Calculated properties

Q: What does PBEsol+DMFT give for Ta5VAu2 (space group P-4m2)?
A: The electronic heat capacity coefficient γ is 61.888 mJ/(mol K²).

Q: What does PBEsol+DMFT give for Nb2Mo3N5 (space group P-6m2)?
A: The electronic heat capacity coefficient γ is 12.07 mJ/(mol K²).

Q: What does DFT-r2SCAN give for TiCuGaGe (space group P4/nmm)?
A: The energy above hull is 50 meV/atom, the cohesive energy is 4.16 eV/atom, the states at Fermi level is 0.54 per eV per atom, the unenhanced Sommerfeld coefficient is 5.12 mJ/(mol K²) and the density is 7.14 g/cm³.

Q: What does DFT-r2SCAN give for YFe4Zn (space group F-43m)?
A: The energy above hull is 184 meV/atom, the cohesive energy is 3.99 eV/atom, the states at Fermi level is 0.52 per eV per atom, the unenhanced Sommerfeld coefficient is 7.32 mJ/(mol K²) and the density is 7.02 g/cm³.

Task: estimate the r2SCAN+rVV10 result for Cs2Ag2ZrTe4 (space group C222).
Answer: vibrational entropy (50 K) 105.3 J/(mol K), vibrational entropy (100 K) 218.7 J/(mol K), vibrational entropy (200 K) 359.1 J/(mol K), vibrational entropy (298 K) 445.5 J/(mol K), vibrational entropy (600 K) 601.2 J/(mol K) and vibrational entropy (1000 K) 715.5 J/(mol K)

Task: estimate the r2SCAN+rVV10 result for tristrontium diarsenide (Sr3As2) (space group Pnma).
Answer: isochoric heat capacity (50 K) 57.0 J/(mol K), isochoric heat capacity (100 K) 99.0 J/(mol K), isochoric heat capacity (200 K) 117.5 J/(mol K), isochoric heat capacity (298 K) 121.5 J/(mol K), isochoric heat capacity (600 K) 124.0 J/(mol K) and isochoric heat capacity (1000 K) 124.5 J/(mol K)

Task: estimate the DFT-r2SCAN result for W2Rh (space group I4/mmm).
Answer: energy above hull 110 meV/atom, cohesive energy 7.15 eV/atom, states at Fermi level 0.35 per eV per atom, unenhanced Sommerfeld coefficient 2.49 mJ/(mol K²), density 17.23 g/cm³ and formation energy with spin-orbit coupling -0.015 eV/atom

Q: What does r2SCAN, harmonic, at constant volume give for stannite-type Cu2HgSnTe4?
A: The harmonic heat capacity at 298 K by r2SCAN is 194.4 J/(mol K).